First-principles data

Pt₂Te₃ [No. 148] | r²SCAN | volume of the conventional unit cell (hexagonal axes, Z = 6) 752.1 Å³ | volume per atom 25.07 Å³
PtS₄Zr [No. 10] | PBE+D3(BJ) | volume of the unit cell (Z = 1) 118.1 Å³
Al₃CdLa₄ [No. 12] | PBEsol | unit cell volume (16 atoms) 415.8 Å³
At₂BaH₂MgO₂ [No. 8] | HSE06 | unit cell volume (16 atoms) 395.2 Å³ | volume per atom 24.70 Å³
CuLi₂Sn [No. 216] | r²SCAN | cell volume (16 atoms) 246.9 Å³
Bi₂CuGa₃Se₂ [No. 115] | vdW-DF3-opt1 | unit cell volume (8 atoms) 212.8 Å³
NaCr₂CmO₈ [No. 119] | r²SCAN | volume of the unit cell (24 atoms) 330.7 Å³ | volume per atom 13.78 Å³
CFN [No. 59] | r2SCAN+D3(BJ) | unit cell volume (6 atoms) 98.61 Å³
GeSSe [No. 156] | PBE+D3(BJ) | unit-cell volume 312.1 Å³ | number of formula units Z 5
WMoCo6 [P-6m2] | PBEsol | unit-cell volume 88.81 Å³ | number of atoms in the cell 8
BaBiKO₆W [No. 216] | HSE06 | cell volume V (Z = 4) 610.7 Å³
HfSn₆Ti₆ [No. 191] | r²SCAN | cell volume 264.3 Å³ | number of atoms in the cell 13
Cl₆CsGe₂Na [No. 225] | r2SCAN+rVV10 | unit-cell volume 1121 Å³ | number of atoms in the cell 40
CuIrMg₄ [No. 97] | r²SCAN | cell volume (12 atoms) 215.5 Å³
Pd5CdSb [P4/mmm] | r²SCAN | unit-cell volume 120.8 Å³ | number of formula units Z 1 | volume per atom 17.25 Å³
chalcopyrite BeN₂Si [No. 122] | r²SCAN | conventional cell volume (Z = 4) 133.1 Å³ | volume per atom 8.320 Å³